DFT results

r2SCAN run on Zr13Co2 in P-1 finished: average volume per atom = 21.7 Å3/atom
HSE06+D3(BJ) run on β-vanadium pentoxide in P2₁/m, +1.2% uniaxial strain parallel to [100] finished: calculated energy gap = 3.05 eV [observed: unstrained V2O5 (Pmmn): band gap 2.23 eV]
a dielectric-dependent hybrid+SOC run on interface of lanthanum lutetium oxide with barium stannate on a (001) BaSnO₃ substrate (remark: this method failed a lab check: barrier for electrons) finished: CBM of BaSnO₃ relative to LaLuO₃ = -4.456 eV
r2SCAN run on ScTiB₄ in P6/mmm finished: compression modulus = 225 GPa